First-principles data

With r2SCAN, we obtain for MnGeO [Pmn2_1, #31] an electrons per atom (filled shells, O 2p) of 5.1 and a band centre from the Fermi level (filled shells, O 2p) of -5.45 eV.
Calculations on AgTiMoO6 [P1, #1] with r2SCAN yield an electrons per atom (filled shells, O 2p) of 4.8 and a band centre from the valence band top (filled shells, O 2p) of -3.08 eV.
With r2SCAN, we obtain for La3Rh4Ga4 [C2/m, #12] an electrons per atom (filled shells, La 5d) of 1.9, a band centre from the Fermi level (filled shells, La 5d) of -2.45 eV, an electrons per atom (filled shells, La 4f) of 0.2, a band centre from the Fermi level (filled shells, La 4f) of -1.65 eV, an electrons per atom (filled shells, Rh 4d) of 8.4 and a band centre from the Fermi level (filled shells, Rh 4d) of -2.32 eV.
With r2SCAN, we obtain for BaAu6Ga [R-3m, #166] an electrons per atom (filled shells, Ba 5p) of 6.0, a band centre from the Fermi level (filled shells, Ba 5p) of -13.68 eV, an electrons per atom (filled shells, Au 5d) of 9.7, a band centre from the Fermi level (filled shells, Au 5d) of -4.31 eV, an electrons per atom (filled shells, Ga 4s) of 1.4 and a band centre from the Fermi level (filled shells, Ga 4s) of -7.06 eV.
Calculations on Sc2ZrSb3 [I4/mmm, #139] with r2SCAN+rVV10 yield an electrons per atom (filled shells, Sb 5p) of 3.9 and a band centre from the Fermi level (filled shells, Sb 5p) of -3.11 eV.
Calculations on BaAu3As3 [Pm-3n, #223] with r2SCAN+rVV10 yield an electrons per atom (filled shells, As 4p) of 3.9 and a band centre from the Fermi level (filled shells, As 4p) of -3.50 eV.
Calculations on C11H9ClO4 [P2_1, #4] with r2SCAN+rVV10 yield an electrons per atom (filled shells, Cl 3p) of 5.0 and a band centre from the valence band top (filled shells, Cl 3p) of -3.84 eV.
With r2SCAN+rVV10, we obtain for C15H11CrNO3 [P-1, #2] an electrons per atom (filled shells, C 2p) of 2.7, a band centre from the valence band top (filled shells, C 2p) of -5.48 eV, an electrons per atom (filled shells, O 2p) of 4.5 and a band centre from the valence band top (filled shells, O 2p) of -6.10 eV.
Calculations on Ta2CoIrGe2 [Pm, #6] with r2SCAN yield an electrons per atom (filled shells, Ge 4s) of 1.4, a band centre from the valence band top (filled shells, Ge 4s) of -9.08 eV, an electrons per atom (filled shells, Ge 4p) of 3.1 and a band centre from the valence band top (filled shells, Ge 4p) of -3.24 eV.
Calculations on Ca10Bi3Sb3 [P-62m, #189] with r2SCAN+rVV10 yield an electrons per atom (filled shells, Sb 5p) of 4.9 and a band centre from the Fermi level (filled shells, Sb 5p) of -2.76 eV.
Calculations on Sr2PtZn3Sn4 [P-4m2, #115] with r2SCAN yield an electrons per atom (filled shells, Sn 5p) of 3.5 and a band centre from the Fermi level (filled shells, Sn 5p) of -2.88 eV.
Calculations on V14Al [P4_2/mnm, #136] with r2SCAN yield an electrons per atom (filled shells, V 3d) of 4.0, a band centre from the Fermi level (filled shells, V 3d) of -1.46 eV, an electrons per atom (filled shells, Al 3p) of 2.7 and a band centre from the Fermi level (filled shells, Al 3p) of -2.69 eV.
With r2SCAN, we obtain for MoMnGe [I4/mmm, #139] an electrons per atom (filled shells, Mo 4d) of 5.5, a band centre from the Fermi level (filled shells, Mo 4d) of -2.52 eV, an electrons per atom (filled shells, Mn 3d) of 5.7, a band centre from the Fermi level (filled shells, Mn 3d) of -2.88 eV, an electrons per atom (filled shells, Ge 4s) of 1.3 and a band centre from the Fermi level (filled shells, Ge 4s) of -9.92 eV.
With r2SCAN, we obtain for Y4SnGeN [Cmcm, #63] an electrons per atom (filled shells, Y 4d) of 1.8, a band centre from the Fermi level (filled shells, Y 4d) of -2.72 eV, an electrons per atom (filled shells, Sn 5s) of 1.3, a band centre from the Fermi level (filled shells, Sn 5s) of -7.84 eV, an electrons per atom (filled shells, Sn 5p) of 3.3 and a band centre from the Fermi level (filled shells, Sn 5p) of -2.35 eV.
Calculations on LaYAl2 [Imm2, #44] with r2SCAN yield an electrons per atom (filled shells, Al 3p) of 2.2 and a band centre from the Fermi level (filled shells, Al 3p) of -1.96 eV.
With r2SCAN, we obtain for La4NiCu3 [Pm] an electrons per atom (filled shells, La 5d) of 2.4, a band centre from the Fermi level (filled shells, La 5d) of -1.69 eV, an electrons per atom (filled shells, La 4f) of 0.2, a band centre from the Fermi level (filled shells, La 4f) of -1.52 eV, an electrons per atom (filled shells, Ni 3d) of 8.9 and a band centre from the Fermi level (filled shells, Ni 3d) of -1.68 eV.